Formula; Symmetry; Method; Calculated bandgap [eV]
KHfF5; Cmce, #64; HSE06; 9.11
TiZrVC2; R3m, #160; PBEsol; 0.00